r²SCAN gives cubic In$_7$Te (No. 225) a magnetic moment of 0.00 μB per formula unit.
r²SCAN gives tetragonal YCo$_3$Si (No. 99) a magnetic moment of 0.00 μB per formula unit.
BLYP predicts that triclinic TiV$_2$MoO$_8$ (No. 2) (remark: another spin order may be lower) has a magnetic moment of 3.44 μB per formula unit.
DFT-LDA gives GeRu2O6 (P-31m) a magnetic moment of 0.00 μB per formula unit.
r²SCAN gives hexagonal Ni$_3$As$_2$Se (No. 194) a magnetic moment of 0.00 μB per formula unit.
r²SCAN predicts that orthorhombic LaCo$_3$Rh$_2$ (No. 65) (remark: another spin order may be lower) has a magnetic moment of 6.46 μB per formula unit.
GGA-PBEsol predicts that monoclinic MnAu$_5$ (No. 12) (remark: another spin order may be lower) has a magnetic moment of 4.30 μB per formula unit.
r²SCAN predicts that tetragonal Pa$_2$Pt$_2$In (No. 127) has a magnetic moment of 0.00 μB per formula unit.